DFT results

| Compound | Space group | Case | Theory | Np IS vs. NpAl₂ [mm/s] |
|---|---|---|---|---|
| monoclinic NpSc₂K₃Te₆ | C2/m, No. 12 | 237Np Mössbauer spectrum | r2SCAN+rVV10 | 23 |